Q: What does r²SCAN+rVV10 give for the cubic perovskite BiKO₃ (210) surface?
A: The specific surface energy is 1.11 J m-2.

Q: What does r2SCAN give for In2BP3O12 (P63/m)?
A: The minimum B–O interatomic distance is 1.36 Å, the minimum P–O interatomic distance is 1.51 Å and the minimum In–O interatomic distance is 2.09 Å.

Task: estimate the r2SCAN result for As₂MoS (#12).
Answer: imaginary part of the dielectric constant due to interband transitions at 3 eV 12 and imaginary part of the dielectric constant due to interband transitions at 5 eV 12

Task: estimate the HSE06 result for Br₆CdU (#12).
Answer: computed band-gap energy 2.95 eV

Q: What does revTPSS give for NbRhZn (#107)?
A: The computed band-gap energy is 0.00 eV.

Q: What does r2SCAN give for BaPt₂Y (#123)?
A: The plasma frequency ωp is 4.68 eV, the RMS Fermi velocity is 6.80 ×10⁵ m/s, the ρλ is 16.6 ×10⁻¹⁶ Ω m², the minimum unscreened plasma frequency is 3.78 eV, the largest principal value of ωp is 5.07 eV and the ρ × λ (best axis) is 14.2 ×10⁻¹⁶ Ω m².

Task: estimate the r2SCAN result for HfZrN2O (I4mm) (at 6 GPa).
Answer: relative volume change -3.429 %

Task: estimate the r2SCAN result for Nd5Zr3Ni16As12 (P-62m).
Answer: principal component of the electric field gradient at the zirconium site -4.39 ×10²¹ V/m², ηQ(Zr) 0.29, unsigned quadrupole coupling constant (QCC) of Zr 18.7 MHz and highest nuclear quadrupole resonance frequency of zirconium 5.52 MHz